When NbPb₂O₄ (I4/mmm) is calculated with SCAN+rVV10, the density of states within about 0.2 eV of the Fermi level is 0.371 states/eV per atom.

When YZn3N3 (P63/mmc) is calculated with r2SCAN meta-GGA, the rms displacement at 298 K (Y, c) is 0.072 Å, the rms displacement at 298 K (Y, perpendicular to c) is 0.058 Å, the rms displacement at 298 K (Zn, c) is 0.080 Å, the rms displacement at 298 K (Zn, perpendicular to c) is 0.086 Å, the rms displacement at 298 K (N, c) is 0.071 Å and the rms displacement at 298 K (N, perpendicular to c) is 0.069 Å.